## rhombohedral Sb₂Se₃ (R3̄m, No. 166)
PBE+D3(BJ) results
conventional cell volume (hexagonal axes): 394.0 Å³
number of atoms in the cell: 15

## Sc2CuC (P63/mmc)
GGA-PBE results
conventional cell volume (Z = 2): 128.2 Å³
volume per atom: 16.03 Å³

## hexagonal ScSe (P6₃/mmc, No. 194)
vdW-DF-cx results
conventional cell volume (Z = 4): 159.3 Å³
volume per atom: 19.91 Å³

## tetragonal LiSrAs (P4/nmm, No. 129)
PET-MAD-S 1.6 (machine-learned potential) results
conventional cell volume (Z = 2): 140.8 Å³

## hexagonal Ru₅B₂ (P6₃/mmc, No. 194)
r²SCAN results
conventional cell volume: 162.0 Å³
number of formula units Z: 2

## tetragonal Ag₂ScSn (P4/mmm, No. 123)
GGA-PBEsol results
conventional cell volume (4 atoms): 76.87 Å³
volume per atom: 19.22 Å³

## tetragonal Mo₂SbO₆ (P4₂/mnm, No. 136)
r2SCAN+U results
conventional cell volume (Z = 2): 212.4 Å³

## NbPt6Zn (P4/mmm)
r²SCAN results
conventional cell volume: 121.9 Å³
number of formula units Z: 1
volume per atom: 15.23 Å³

## YRe2 (P63/mmc)
r²SCAN results
conventional cell volume: 222.8 Å³
number of formula units Z: 4
volume per atom: 18.57 Å³

## hexagonal GaN (P6̄m2, No. 187)
rev-vdW-DF2 results
conventional cell volume (4 atoms): 54.55 Å³

## Sc2MgGa (Fm-3m)
r²SCAN results
conventional cell volume (Z = 4): 323.4 Å³

## trigonal HgHfN₂ (P3m1, No. 156)
r2SCAN+D3(BJ)-ATM results
conventional cell volume: 55.80 Å³
number of formula units Z: 1
volume per atom: 13.95 Å³

## orthorhombic SrSmGaO₄ (Pna2₁, No. 33)
rev-vdW-DF2 results
conventional cell volume: 367.9 Å³
number of atoms in the cell: 28
volume per atom: 13.14 Å³

## La3LuO6 (Cm)
r2SCAN+D4 results
conventional cell volume (Z = 2): 308.8 Å³

## trigonal NaInB₂C₂ (P3̄m1, No. 164)
GGA-PBEsol results
conventional cell volume (6 atoms): 64.99 Å³
volume per atom: 10.83 Å³

## Hf2S3Te (P3m1)
r2SCAN+rVV10 results
conventional cell volume (6 atoms): 148.0 Å³
volume per atom: 24.66 Å³

## NaScSe2 (P-3m1)
r²SCAN results
conventional cell volume (Z = 1): 92.78 Å³

## ScHfZnAl (P4mm)
r²SCAN results
conventional cell volume (Z = 1): 73.48 Å³

## FeO (Immm)
r2SCAN+U results
conventional cell volume: 40.84 Å³
number of formula units Z: 2

## rhombohedral BaFe₁₂B₆ (R3̄m, No. 166)
GGA-PBE results
conventional cell volume (hexagonal axes): 615.6 Å³
number of formula units Z: 3

## AgBS4O14 (P21/c)
r²SCAN results
conventional cell volume (80 atoms): 1163 Å³

## tetragonal Fe₇Co₅MnNi (P4mm, No. 99)
GGA-PBEsol results
conventional cell volume: 153.2 Å³
number of atoms in the cell: 14
volume per atom: 10.94 Å³

## orthorhombic ordered W₀.₂₅Mo₀.₇₅N (Pmm2, No. 25)
MACE-MPA-0 (machine-learned potential) results
conventional cell volume: 79.14 Å³
number of atoms in the cell: 8
volume per atom: 9.893 Å³

## tetragonal In₄AsS₃ (I4/mmm, No. 139)
r²SCAN results
conventional cell volume: 357.3 Å³
number of formula units Z: 2